Formula & Space group & Functional & Result \\
\hline
CaSc3(BO3)4 & R32 & r2SCAN meta-GGA & EFG V$_{zz}$ (Ca) -1.13 ×10²¹ V/m²; Ca quadrupolar asymmetry parameter η$_{Q}$ 0.00; abs(C$_{Q}$) for Ca 1.12 MHz; highest Ca NQR frequency 0.239 MHz; EFG V$_{zz}$ (Sc) -1.94 ×10²¹ V/m²; Sc quadrupolar asymmetry parameter η$_{Q}$ 0.52 \\
monoclinic RbK2NpCl6 & P21/c & r2SCAN+U & EFG V$_{zz}$ (Rb) -1.97 ×10²¹ V/m²; Rb quadrupolar asymmetry parameter η$_{Q}$ 0.35; abs(C$_{Q}$) for Rb 6.36 MHz; highest Rb NQR frequency 3.25 MHz; EFG V$_{zz}$ (K) 1.27 ×10²¹ V/m²; K quadrupolar asymmetry parameter η$_{Q}$ 0.84 \\
orthorhombic YCuSnS3 & Cmcm & r2SCAN meta-GGA & EFG V$_{zz}$ (Y) -0.80 ×10²¹ V/m²; Y quadrupolar asymmetry parameter η$_{Q}$ 0.67; EFG V$_{zz}$ (Cu) 1.32 ×10²¹ V/m²; Cu quadrupolar asymmetry parameter η$_{Q}$ 0.61; abs(C$_{Q}$) for Cu 7.02 MHz; highest Cu NQR frequency 3.72 MHz \\
C8H13N2O5P & Pc & r2SCAN+rVV10 & EFG V$_{zz}$ (P) 3.31 ×10²¹ V/m²; P quadrupolar asymmetry parameter η$_{Q}$ 0.53 \\
CdCr$_{2}$SeS$_{3}$ & Imm2, orthorhombic & r2SCAN meta-GGA & EFG V$_{zz}$ (Se) 4.47 ×10²¹ V/m²; Se quadrupolar asymmetry parameter η$_{Q}$ 0.10 \\
hexagonal La6AuTe2 & P-62m & r2SCAN+rVV10 & EFG V$_{zz}$ (Te) -5.83 ×10²¹ V/m² \\
Ce$_{2}$CdN$_{2}$Se$_{2}$ & P4$_{2}$/nmc, tetragonal & r2SCAN meta-GGA & EFG V$_{zz}$ (Ce) 14.8 ×10²¹ V/m²; Ce quadrupolar asymmetry parameter η$_{Q}$ 0.04; EFG V$_{zz}$ (Cd) -4.67 ×10²¹ V/m²; Cd quadrupolar asymmetry parameter η$_{Q}$ 0.00; EFG V$_{zz}$ (N) 0.43 ×10²¹ V/m²; N quadrupolar asymmetry parameter η$_{Q}$ 0.18 \\
In$_{2}$IrO$_{6}$ & P4$_{2}$/mnm, tetragonal & r2SCAN meta-GGA & EFG V$_{zz}$ (In) 10.0 ×10²¹ V/m²; In quadrupolar asymmetry parameter η$_{Q}$ 0.69; abs(C$_{Q}$) for In 187 MHz; highest In NQR frequency 30.0 MHz \\
Fr2PdF4 & P4/mmm & r2SCAN meta-GGA & EFG V$_{zz}$ (Fr) 17.4 ×10²¹ V/m²; Fr quadrupolar asymmetry parameter η$_{Q}$ 0.35; EFG V$_{zz}$ (F) 14.7 ×10²¹ V/m²; F quadrupolar asymmetry parameter η$_{Q}$ 0.07 \\
BaPt$_{6}$Sb$_{4}$ & I$\bar{4}$2m, tetragonal & r2SCAN meta-GGA & EFG V$_{zz}$ (Ba) 15.8 ×10²¹ V/m²; Ba quadrupolar asymmetry parameter η$_{Q}$ 0.00; abs(C$_{Q}$) for Ba 90.2 MHz; highest Ba NQR frequency 45.1 MHz; EFG V$_{zz}$ (Sb) -13.4 ×10²¹ V/m²; Sb quadrupolar asymmetry parameter η$_{Q}$ 0.64 \\
CuC2N8·H2O & C2/c & r2SCAN meta-GGA & EFG V$_{zz}$ (Cu) -11.8 ×10²¹ V/m²; Cu quadrupolar asymmetry parameter η$_{Q}$ 0.10; abs(C$_{Q}$) for Cu 62.7 MHz; highest Cu NQR frequency 31.4 MHz; EFG V$_{zz}$ (C) -1.02 ×10²¹ V/m²; C quadrupolar asymmetry parameter η$_{Q}$ 0.33 \\
SrPdGa2Ge & Cmcm & r2SCAN meta-GGA & EFG V$_{zz}$ (Sr) -2.09 ×10²¹ V/m²; Sr quadrupolar asymmetry parameter η$_{Q}$ 0.29; abs(C$_{Q}$) for Sr 15.4 MHz; highest Sr NQR frequency 2.56 MHz; EFG V$_{zz}$ (Pd) 5.89 ×10²¹ V/m²; Pd quadrupolar asymmetry parameter η$_{Q}$ 0.03 \\
ScTa$_{5}$C$_{4}$ & C2/m, monoclinic & r2SCAN meta-GGA & EFG V$_{zz}$ (Sc) -0.77 ×10²¹ V/m²; Sc quadrupolar asymmetry parameter η$_{Q}$ 0.57; abs(C$_{Q}$) for Sc 4.11 MHz; highest Sc NQR frequency 0.851 MHz \\
Ba$_{8}$IrPdAu$_{2}$ & P2/m, monoclinic & r2SCAN meta-GGA & EFG V$_{zz}$ (Pd) -4.12 ×10²¹ V/m²; Pd quadrupolar asymmetry parameter η$_{Q}$ 0.12; abs(C$_{Q}$) for Pd 65.7 MHz; highest Pd NQR frequency 19.7 MHz \\
LaPdAu2Zn2 & Cmmm & r2SCAN meta-GGA & EFG V$_{zz}$ (La) 16.1 ×10²¹ V/m²; La quadrupolar asymmetry parameter η$_{Q}$ 0.14; abs(C$_{Q}$) for La 80.0 MHz; highest La NQR frequency 17.1 MHz; EFG V$_{zz}$ (Pd) 9.40 ×10²¹ V/m²; Pd quadrupolar asymmetry parameter η$_{Q}$ 0.08 \\
ZnSnTeO$_{6}$ & P$\bar{3}$1c, trigonal & r2SCAN meta-GGA & EFG V$_{zz}$ (Zn) 0.34 ×10²¹ V/m²; Zn quadrupolar asymmetry parameter η$_{Q}$ 0.00; abs(C$_{Q}$) for Zn 0.989 MHz; highest Zn NQR frequency 0.297 MHz; EFG V$_{zz}$ (Sn) 7.83 ×10²¹ V/m²; Sn quadrupolar asymmetry parameter η$_{Q}$ 0.00 \\
MnCrGeF$_{6}$ & Cc, monoclinic & r2SCAN+U & EFG V$_{zz}$ (Mn) 7.94 ×10²¹ V/m²; Mn quadrupolar asymmetry parameter η$_{Q}$ 0.30; abs(C$_{Q}$) for Mn 63.4 MHz; highest Mn NQR frequency 18.7 MHz; EFG V$_{zz}$ (Cr) -1.26 ×10²¹ V/m²; Cr quadrupolar asymmetry parameter η$_{Q}$ 0.34 \\
AgAu & I4$_{1}$/amd, tetragonal & r2SCAN meta-GGA & EFG V$_{zz}$ (Ag) 0.99 ×10²¹ V/m²; Ag quadrupolar asymmetry parameter η$_{Q}$ 0.00 \\
YMnAl & Pnma, orthorhombic & r2SCAN meta-GGA & EFG V$_{zz}$ (Y) -2.62 ×10²¹ V/m²; Y quadrupolar asymmetry parameter η$_{Q}$ 0.41; EFG V$_{zz}$ (Mn) 2.04 ×10²¹ V/m²; Mn quadrupolar asymmetry parameter η$_{Q}$ 0.22; abs(C$_{Q}$) for Mn 16.3 MHz; highest Mn NQR frequency 4.84 MHz \\
Ti$_{2}$RhAl$_{3}$ & P6$_{3}$/mmc, hexagonal & r2SCAN meta-GGA & EFG V$_{zz}$ (Al) -1.36 ×10²¹ V/m²; Al quadrupolar asymmetry parameter η$_{Q}$ 0.50; abs(C$_{Q}$) for Al 4.80 MHz; highest Al NQR frequency 1.38 MHz \\
LiTl$_{2}$GeCl$_{5}$ & Cmc2$_{1}$, orthorhombic & r2SCAN+rVV10 & EFG V$_{zz}$ (Li) 0.098 ×10²¹ V/m²; Li quadrupolar asymmetry parameter η$_{Q}$ 0.15; abs(C$_{Q}$) for Li 0.094 MHz; highest Li NQR frequency 0.047 MHz; EFG V$_{zz}$ (Ge) -6.35 ×10²¹ V/m²; Ge quadrupolar asymmetry parameter η$_{Q}$ 0.28 \\
YInTe$_{2}$ & P2/m, monoclinic & r2SCAN+rVV10 & EFG V$_{zz}$ (In) 6.62 ×10²¹ V/m²; In quadrupolar asymmetry parameter η$_{Q}$ 0.76; abs(C$_{Q}$) for In 124 MHz; highest In NQR frequency 19.6 MHz \\
TiV$_{4}$Mn$_{5}$ & P4/mmm, tetragonal & r2SCAN meta-GGA & EFG V$_{zz}$ (Ti) -0.39 ×10²¹ V/m²; Ti quadrupolar asymmetry parameter η$_{Q}$ 0.00; abs(C$_{Q}$) for Ti 2.33 MHz; highest Ti NQR frequency 0.498 MHz \\
CsLiCeSe$_{3}$ & P2$_{1}$/m, monoclinic & r2SCAN+rVV10 & EFG V$_{zz}$ (Cs) -5.00 ×10²¹ V/m²; Cs quadrupolar asymmetry parameter η$_{Q}$ 0.73; abs(C$_{Q}$) for Cs 0.415 MHz; highest Cs NQR frequency 0.084 MHz; EFG V$_{zz}$ (Li) -0.041 ×10²¹ V/m²; Li quadrupolar asymmetry parameter η$_{Q}$ 0.99 \\